Computed values

Compound & Symmetry & Case & Method & DOS within ~0.2 eV of E$_F$ [states/eV per atom] & Spin polarization ratio near the Fermi energy [%] & Maximum spin magnetic moment on a single atom [μB] & Energy difference ΔE with respect to the unstrained lattice [meV atom⁻¹] & σ (uniaxial, tension positive) [GPa] \\
\hline
Au$_6$MnHf & C2/m, no. 12 & +3.6% [010] uniaxial strain & HISS & 0.266 & 3.06 & 4.674 & 5.134 & 2.662 \\